| crystal | symmetry | method | result |
|---|---|---|---|
| La2NiH6 | I4/mmm | DFT-HSE06 | volume of the unit cell (Z = 2) 188.1 Å³ |
| Ta3Cu2Al4 | C2/m | PET-OMAD-S (machine-learned potential) | volume of the unit cell 270.6 Å³; number of atoms in the cell 18 |